First-principles data

Task: estimate the r2SCAN result for Y6RuGa2 (P-62m).
Answer: ε_2 at 3 eV excluding the intraband (Drude) term 16 and ε_2 at 5 eV excluding the intraband (Drude) term 7.5

Q: What does r²SCAN with HSE06 band edges give for the point defect F_S in HP2-SiS₂ (4e site, x = 0.41, y = 0.14, z = 0.58, in the growth limit that most favours the defect)?
A: The defect formation energy at the valence band maximum (q = +1) is -0.25 eV, the defect formation energy at the valence band maximum (q = 0) is 1.63 eV and the defect formation energy at the valence band maximum (q = -1) is 4.39 eV.